Calculated properties

compound	symmetry	theory	remark	magnetic moment [μB/formula unit]
Ni2Th	Cmmm, No. 65	PBE	-	0.00
trimanganese silicide (Mn3Si)	P6_3/mmc, No. 194	r2SCAN	not the ground state	9.62
RbCrCl3	P-1	r²SCAN+U+rVV10	-	0.00
Sc5Se6S2	P21	r2SCAN	-	0.00
NiCoFe3Mn	Amm2, No. 38	LDA	another spin order may be lower	10.30
Ni4PdCo2Fe	P-4m2, No. 115	PBEsol	another spin order may be lower	8.89
TaNiC2	Pnma, No. 62	PBE	-	0.00
FeCaSrRaO6	F-43m, No. 216	HSE06	another spin order may be lower	4.0